Calculated properties

cubic V7Ge (space group Pm-3) was studied in r²SCAN, where its ρ(300 K) equals 91.0 micro-ohm cm.
cubic Ti2WZn (space group Fm-3m) was studied in PBEsol, where its ρ(300 K) equals 38.6 micro-ohm cm.